When Hg2Cd2SSeTe2 [Amm2] is calculated with HSE06 hybrid DFT, the unit-cell volume is 500.7 Å³, the number of formula units Z is 2 and the volume per atom is 31.30 Å³.
We ran PET-OMat-S (machine-learned potential) on W5Hf3N8 [Pmm2] and found that its unit-cell volume is 171.0 Å³ and its number of atoms in the cell is 16.